First-principles data

compound  symmetry  system  theory  site-exchange energy for two neighboring atoms [eV]
GeSb2Te4  R3m  Ge and Sb on each other's sites, charge: 0  r²SCAN+rVV10  -0.11